Calculated properties

Task: estimate the MEAM (force field) result for VPt₇ (space group #139).
Answer: cell volume 236.3 Å³ and number of formula units Z 2

Q: What does DFT-PBE give for Ag2Be3S4 (space group P-4m2)?
A: The volume of the unit cell (Z = 1) is 140.5 Å³.

Q: What does PET-OMAD-S (machine-learned potential) give for YRu (space group #221)?
A: The unit cell volume is 37.73 Å³ and the number of formula units Z is 1.

Q: What does SevenNet-l3i5 (machine-learned potential) give for Hf₅MnSb₂ (space group #140)?
A: The unit cell volume (32 atoms) is 668.7 Å³ and the volume per atom is 20.90 Å³.

Task: estimate the DFT-r2SCAN result for MnBi (space group P63/mmc).
Answer: unit cell volume (Z = 4) 196.7 Å³ and volume per atom 24.59 Å³

Q: What does GFN1-xTB (tight binding) give for InGaBAlP4 (space group Pm)?
A: The unit cell volume (8 atoms) is 163.0 Å³.

Task: estimate the r2SCAN+rVV10 result for CsNaAsCl6 (space group P312).
Answer: unit cell volume 295.6 Å³ and number of formula units Z 1

Task: estimate the DFT-r2SCAN result for rhombohedral Bi (space group #166).
Answer: volume of the unit cell (hexagonal axes) 220.1 Å³ and number of atoms in the cell 6

Q: What does DFT-r2SCAN give for Pb5Si3 (space group Amm2)?
A: The volume of the unit cell is 517.6 Å³ and the number of atoms in the cell is 16.

Task: estimate the TM result for Al2B2P3Sb (space group R3m).
Answer: unit cell volume (hexagonal axes) 418.6 Å³ and number of atoms in the cell 24

Q: What does DFT-PBEsol give for Ru5Rh2 (space group C2/m)?
A: The unit cell volume (Z = 2) is 187.6 Å³.

Task: estimate the AM05 result for ZrTiO₄ (space group #119).
Answer: unit-cell volume 153.8 Å³ and number of atoms in the cell 12

Q: What does DFT (LDA) give for Zr₂InN (space group #166)?
A: The cell volume V (hexagonal axes) is 198.5 Å³ and the number of atoms in the cell is 12.

Q: What does DFT-r2SCAN give for Cs₂AgCuF₆ (space group #139)?
A: The volume of the conventional unit cell (Z = 2) is 326.4 Å³ and the volume per atom is 16.32 Å³.

Task: estimate the PET-MAD-S 1.6 (machine-learned potential) result for MgZnO₂ (space group #187).
Answer: unit cell volume 44.55 Å³ and number of formula units Z 1

Task: estimate the DFT-r2SCAN result for Zr₆MnGe₂ (space group #189).
Answer: conventional cell volume (9 atoms) 181.5 Å³

Q: What does DFT-r2SCAN give for Cu2MgAlS4 (space group I-42m)?
A: The cell volume is 308.5 Å³ and the number of formula units Z is 2.

Q: What does DFT-r2SCAN give for herbertsmithite (Cu₃Zn(OH)₆Cl₂)?
A: The unit cell volume (hexagonal axes) is 567.0 Å³ and the number of atoms in the cell is 54.

Q: What does DFT (LDA) give for V₂Te (space group #139)?
A: The unit cell volume (6 atoms) is 92.35 Å³.

Task: estimate the r2SCAN+rVV10 result for Cd₂SiS₄ (space group #121).
Answer: unit cell volume (Z = 2) 338.9 Å³ and volume per atom 24.21 Å³

Task: estimate the GFN1-xTB (tight binding) result for Co4NiSi10 (space group C2/m).
Answer: unit cell volume (Z = 2) 415.2 Å³ and volume per atom 13.84 Å³

Task: estimate the r2SCAN+U result for Ca₂MnAlO₅ (space group #62).
Answer: unit-cell volume 430.9 Å³ and number of atoms in the cell 36

Q: What does r2SCAN+rVV10 give for Cs₂PbAs₂ (space group #72)?
A: The volume of the unit cell is 816.6 Å³, the number of formula units Z is 4 and the volume per atom is 40.83 Å³.

Task: estimate the DFT-r2SCAN result for SrPdP₂O₆ (space group #146).
Answer: cell volume (hexagonal axes, Z = 3) 478.6 Å³ and volume per atom 15.95 Å³

Q: What does vdW-DF3-opt2 give for K₂NaBP₂ (space group #72)?
A: The conventional cell volume (24 atoms) is 541.9 Å³.

Q: What does rev-vdW-DF2 give for ZnBr2 (space group I41/acd)?
A: The unit cell volume is 2787 Å³, the number of atoms in the cell is 96 and the volume per atom is 29.03 Å³.

Task: estimate the DFT-r2SCAN result for SrPtPb (space group #194).
Answer: cell volume V (6 atoms) 160.1 Å³

Q: What does r2SCAN+rVV10 give for CuTi2SbO6 (space group P-1)?
A: The conventional cell volume is 912.8 Å³, the number of formula units Z is 8 and the volume per atom is 11.41 Å³.

Q: What does DFT-r2SCAN give for BaSr2HfSn2O9 (space group P3m1)?
A: The unit-cell volume is 207.0 Å³, the number of formula units Z is 1 and the volume per atom is 13.80 Å³.

Q: What does DFT-r2SCAN give for SrHfO₃ (space group #63)?
A: The unit cell volume (Z = 8) is 547.2 Å³.

Q: What does MACE-MPA-0 (machine-learned potential) give for LaNa₂BiS₄ (space group #2)?
A: The unit-cell volume (Z = 3) is 607.2 Å³.

Q: What does DFT-PBEsol give for K₂HgAs (space group #194)?
A: The cell volume V is 246.0 Å³ and the number of atoms in the cell is 8.